{"compound": "TiV5P6O24", "space_group": "#1", "method": "r2SCAN+U", "nearest neighbours (P–O) [Å]": 1.50, "nearest neighbours (Ti–O) [Å]": 1.87, "nearest neighbours (V–O) [Å]": 1.91}
{"compound": "SnGaCo", "space_group": "#139", "method": "r²SCAN", "nearest neighbours (Co–Ga) [Å]": 2.40, "nearest neighbours (Co–Sn) [Å]": 2.59}